{"formula": "Ta2GaC MAX phase", "sg": "P63/mmc", "xc": "Eliashberg theory (on r²SCAN's linear response, with PBEsol's spin-orbit correction)", "γ (r2SCAN, with SOC correction if any) [mJ/(mol K²)]": 5.76, "anisotropic Eliashberg Tc (r2SCAN, with any spin-orbit correction) [K]": 1.1, "electron-phonon coupling constant λ": 0.47, "superconducting critical temperature Tc (isotropic Migdal–Eliashberg, r2SCAN, with any spin–orbit coupling correction) [K]": 1.0, "r2SCAN London penetration depth λL in the clean limit, including any SOC correction [nm]": 49, "clean-limit coherence length (r2SCAN, with any SOC correction) [nm]": 495}
{"formula": "Nb2CaCN2", "sg": "R-3m, No. 166", "xc": "r²SCAN with the coupling to phonons", "γ (r2SCAN, with SOC correction if any) [mJ/(mol K²)]": 3.47}
{"formula": "Cu4NaS4", "sg": "P-3m1, No. 164", "xc": "r²SCAN with the coupling to phonons", "γ (r2SCAN, with SOC correction if any) [mJ/(mol K²)]": 6.30}
{"formula": "ThIn3", "sg": "Pm-3m", "xc": "Eliashberg theory (on r²SCAN's linear response, with PBEsol's spin-orbit correction)", "γ (r2SCAN, with SOC correction if any) [mJ/(mol K²)]": 6.32, "anisotropic Eliashberg Tc (r2SCAN, with any spin-orbit correction) [K]": 0.0, "λep (r2SCAN, with any SOC correction)": 0.36, "superconducting critical temperature Tc (isotropic Migdal–Eliashberg, r2SCAN, with any spin–orbit coupling correction) [K]": 0.0, "λep⟨(ħω)²⟩ [meV²]": 45.6, "ω_log (r2SCAN, with any SOC correction) [meV]": 9.9}
{"formula": "SbSiTe3", "sg": "R3m, No. 160", "xc": "Eliashberg theory (on r²SCAN's linear response, with PBEsol's spin-orbit correction)", "γ (r2SCAN, with SOC correction if any) [mJ/(mol K²)]": 11.08, "anisotropic Eliashberg Tc (r2SCAN, with any spin-orbit correction) [K]": 3.8, "electron-phonon coupling constant λ": 0.87, "superconducting transition temperature from isotropic Eliashberg theory [K]": 3.7, "relative spread of the superconducting gap over the Fermi surface (r2SCAN, with any SOC correction) [%]": 32, "r2SCAN London penetration depth λL in the clean limit, including any SOC correction [nm]": 98}